DFT results

Calculations on Bi1 S4 Sc1 Tl2 in P2/m with r2SCAN+rVV10 shifted to the HSE06 gap yield a calculated absorption onset energy minus bandgap of 0.77 eV, a lowest photon energy with direct absorption coefficient α_dir ≥ 10 μm⁻¹ of 2.53 eV, an α_direct at λ = 589 nm of 3.4 per μm and an ideal solar cell efficiency for a 0.5 μm thick absorber with direct absorption only of 13.7 %.
Calculations on Li3CuNb4O12 in P1 with r2SCAN shifted to the HSE06 gap yield a calculated absorption onset energy minus bandgap of 0.03 eV, a lowest photon energy with direct absorption coefficient α_dir ≥ 10 μm⁻¹ of 2.83 eV, an α_direct at λ = 589 nm of 0.00 per μm and an ideal solar cell efficiency for a 0.5 μm thick absorber with direct absorption only of 9.9 %.
Calculations on CsLiUS3 in Cmcm with r2SCAN+rVV10 shifted to the HSE06 gap yield a calculated absorption onset energy minus bandgap of 0.13 eV, a lowest photon energy with direct absorption coefficient α_dir ≥ 10 μm⁻¹ of 3.00 eV, an α_direct at λ = 589 nm of 0.00 per μm and an ideal solar cell efficiency for a 0.5 μm thick absorber with direct absorption only of 6.8 %.
With r2SCAN shifted to the HSE06 gap+SOC, we obtain for Ca4 Pb1 Po5 in I4/mmm a calculated absorption onset energy minus bandgap of 0.16 eV, a lowest photon energy with direct absorption coefficient α_dir ≥ 10 μm⁻¹ of 1.23 eV and an ideal solar cell efficiency for a 0.5 μm thick absorber with direct absorption only of 3.8 %.
Calculations on Ca2 O6 Sb1 Sr1 in P1 with r2SCAN shifted to the HSE06 gap yield a calculated absorption onset energy minus bandgap of 0.01 eV, a lowest photon energy with direct absorption coefficient α_dir ≥ 10 μm⁻¹ of 2.02 eV and an ideal solar cell efficiency for a 0.5 μm thick absorber with direct absorption only of 22.7 %.
With r2SCAN shifted to the HSE06 gap, we obtain for LaCoN3 in P-1 a calculated absorption onset energy minus bandgap of 0.24 eV, a lowest photon energy with direct absorption coefficient α_dir ≥ 10 μm⁻¹ of 2.01 eV, an α_direct at λ = 589 nm of 14 per μm and an ideal solar cell efficiency for a 0.5 μm thick absorber with direct absorption only of 21.2 %.
Calculations on C₄H₁₂I₅N in C2/c with r2SCAN+rVV10 shifted to the HSE06 gap yield a calculated absorption onset energy minus bandgap of 0.00 eV, a lowest photon energy with direct absorption coefficient α_dir ≥ 10 μm⁻¹ of 2.03 eV and an ideal solar cell efficiency for a 0.5 μm thick absorber with direct absorption only of 23.8 %.
Calculations on Ca1 Ge1 Se2 in Pmc2₁ with r2SCAN shifted to the HSE06 gap yield a calculated absorption onset energy minus bandgap of 0.05 eV, a lowest photon energy with direct absorption coefficient α_dir ≥ 10 μm⁻¹ of 1.56 eV, an α_direct at λ = 589 nm of 20 per μm and an ideal solar cell efficiency for a 0.5 μm thick absorber with direct absorption only of 29.3 %.